First-principles data

crystal & space group & system & method & cross-section at the first peak of the P K edge by the Bethe-Salpeter equation [Mb] \\
\hline
Si$_{2}$PF$_{11}$ & Cm & element: P & the Bethe-Salpeter equation for an X-ray absorption spectrum (on r²SCAN's bands) & 1.293 \\